Calculated properties

1. Nb$_{2}$Zn [I4/mcm, tetragonal]: r2SCAN mass density 8.315 g/cm3, average nearest-neighbor distance 2.651 Å, a-axis length 6.267 Å, lattice parameter c 5.109 Å, mean distance between the zinc site and the 10 closest atoms 2.670 Å
2. RhSb$_{2}$Sr$_{6}$ [P$\bar{6}$2m, hexagonal]: r2SCAN+rVV10 mass density 4.64 g/cm3